Simulation summary

Within spin-polarised G₀W₀@HSE06 (with r2SCAN+U's spin-orbit coupling added), monoclinic MnSrF5 (space group C2/c) is found to have a CBM spin splitting (G0W0+SOC, HSE06 starting point) of 0.00 eV, a HSE06+G0W0 band gap with spin-orbit coupling of 6.57 eV and an energy of the lowest unoccupied d state above the CBM (G0W0 on HSE06, with SOC) of 0.00 eV.